| crystal | method | remark | result |
|---|---|---|---|
| rock-salt PaN(111)/wurtz-stannite Cu2ZnSiS4(010) interface | r²SCAN+rVV10 | this method failed a lab check: work of separation | W_sep 2.46 J/m2 |
| LaAlO3(11−20)–NiAl(110) interface | r²SCAN+rVV10 | this method failed a lab check: a work of adhesion's change between two substrates | W_sep 1.10 J/m2; work of adhesion (capped at twice the metal surface energy) 1.10 J/m2; wetting angle 117 ° |
| TiSi-terminated Ti5Si3(10−11)–In(101) interface | r²SCAN+rVV10 | - | W_sep 1.99 J/m2; work of adhesion (capped at twice the metal surface energy) 1.03 J/m2; wetting angle 0 °; vertical distance across the interface 1.57 Å |
| fcc Rh(111)/hexagonal Cr2AlC(0001) interface | r²SCAN+rVV10 | - | W_sep 5.60 J/m2; shortest interfacial contact distance 2.24 Å; work function of Rh minus that of Cr2AlC 0.47 eV |
| hexagonal Cr2AlC(0001)/fcc Pt(111) interface | r²SCAN+rVV10 | - | W_sep 6.23 J/m2; shortest interfacial contact distance 2.63 Å; work function of Cr2AlC minus that of Pt -1.07 eV |
| cubic SiGe(110)/rhombohedral KNdTe2(10-14) interface | r²SCAN+rVV10 | - | W_sep 0.66 J/m2; shortest interfacial contact distance 2.64 Å; interface dipole (ID) 0.92 eV |
| In(101) on HfO2(001) (tetragonal zirconia structure) | r²SCAN+rVV10 | this method failed a lab check: a work of adhesion's change between two substrates | W_sep 0.43 J/m2; work of adhesion (capped at twice the metal surface energy) 0.43 J/m2; wetting angle 100 ° |
| Cmcm CrB(021) on Pbam Ca2SnO4(010), fit 4 | r²SCAN+rVV10 | this method failed a lab check: work of separation | W_sep 3.59 J/m2 |
| rhombohedral Ti8C5(01-12)/fcc Al(100) interface | r²SCAN+rVV10 | - | W_sep 2.92 J/m2; shortest interfacial contact distance 2.04 Å; work function of Ti8C5 minus that of Al -0.522 eV |
| LiTaO3(10−10)–Ni(111) interface | r²SCAN+rVV10 | this method failed a lab check: a work of adhesion's change between two substrates | W_sep 1.36 J/m2; work of adhesion (capped at twice the metal surface energy) 1.36 J/m2; wetting angle 117 ° |
| I-42d AgAlS2(110) on P42/mnm ZnF2(110) | r²SCAN+rVV10 | - | W_sep 0.848 J/m2; shortest interfacial contact distance 1.76 Å; interface dipole (ID) 0.472 eV |
| I-42d CuAlTe2(103) on P63/mmc MoTe2(0001), fit 2 | r²SCAN+rVV10 | - | W_sep 0.188 J/m2; shortest interfacial contact distance 3.65 Å; interface dipole (ID) -0.0247 eV |